Simulation summary

Calculations on ZnBaRaN2 [No. 12] with HSE06 yield a HSE06 Fermi surface complexity factor for electrons of 2.3, a density of states effective mass for electrons mde with the HSE06 hybrid functional of 1.52 mₑ, a HSE06 conduction-band effective mass in the light-mass direction of 0.59 mₑ, a HSE06 conduction-band effective mass in the heavy-mass direction of 2.09 mₑ, a min[E_CB2(k) − E_CB1(k)] for k near the CBM (HSE06) of 0.40 eV and an assured n-type complexity factor calculated with the HSE06 hybrid functional of 2.3. With a calculation of masses (PBEsol's bands fitted to HSE06's, with spin-orbit coupling), we obtain for Zn2GeSe4 [No. 121] a HSE06 Fermi surface complexity factor for electrons of 1.3, a density of states effective mass for electrons mde with the HSE06 hybrid functional of 0.45 mₑ, a HSE06 conduction-band effective mass in the light-mass direction of 0.33 mₑ, a HSE06 conduction-band effective mass in the heavy-mass direction of 0.55 mₑ, a min[E_CB2(k) − E_CB1(k)] for k near the CBM (HSE06) of 0.93 eV and an assured n-type complexity factor calculated with the HSE06 hybrid functional of 0.9.